Calculated properties

r2SCAN gives monoclinic Y3RhSi3 [#12] a resistivity times mean free path along worst axis of 38.1 ×10⁻¹⁶ Ω m².

r2SCAN predicts that orthorhombic Ti3Rh4In [#51] has a resistivity times mean free path along worst axis of 35.2 ×10⁻¹⁶ Ω m².

r2SCAN predicts that hexagonal AmIrIn [#189] has a resistivity times mean free path along worst axis of 35.7 ×10⁻¹⁶ Ω m².

r2SCAN predicts that monoclinic La2NiAu2 [#12] has a resistivity times mean free path along worst axis of 30.5 ×10⁻¹⁶ Ω m².

r2SCAN predicts that orthorhombic Ca2MgZn2 [#71] has a resistivity times mean free path along worst axis of 21.2 ×10⁻¹⁶ Ω m².

r2SCAN predicts that La3Ni4Zn2 [C2/m] has a resistivity times mean free path along worst axis of 27.1 ×10⁻¹⁶ Ω m².

r²SCAN+U predicts that tetragonal Sr3CaMn2FeO10 [#107] has a resistivity times mean free path along worst axis of 557 ×10⁻¹⁶ Ω m² and a spin polarisation of current of 100 %.

r2SCAN gives MnGaAm3S7 [P63] a resistivity times mean free path along worst axis of 274 ×10⁻¹⁶ Ω m² and a spin polarisation of current of 100 %.

r2SCAN gives orthorhombic Sc6Zn5Ga [#65] a resistivity times mean free path along worst axis of 15.3 ×10⁻¹⁶ Ω m².

r2SCAN gives tetragonal Ni5CuAl2 [#139] a resistivity times mean free path along worst axis of 13.9 ×10⁻¹⁶ Ω m² and a spin polarisation of current of -2 %.

r2SCAN gives HoNi5Ge3 [Pnma] a resistivity times mean free path along worst axis of 37.8 ×10⁻¹⁶ Ω m².

r2SCAN predicts that rhombohedral Mn2GaC [#160] has a resistivity times mean free path along worst axis of 21.8 ×10⁻¹⁶ Ω m².

r2SCAN predicts that monoclinic YPd3As2 [#12] has a resistivity times mean free path along worst axis of 38.6 ×10⁻¹⁶ Ω m².

r2SCAN gives tetragonal RuSb2O6 [#136] a resistivity times mean free path along worst axis of 81.5 ×10⁻¹⁶ Ω m² and a spin polarisation of current of 50 %.

r2SCAN gives RhCuAuZn [Pmmm] a resistivity times mean free path along worst axis of 10.9 ×10⁻¹⁶ Ω m².

r2SCAN predicts that orthorhombic Y4N3F [#65] has a resistivity times mean free path along worst axis of 20.2 ×10⁻¹⁶ Ω m².